compound, symmetry, theory, remark, mean electron mass [electron masses]
orthorhombic MgPb2Sn2Te5, "Imm2, orthorhombic", TM, doubtful: the gap is so narrow that the bands may be inverted, 0.22
CaCuTeO5, C2/c, r²SCAN, -, 5.80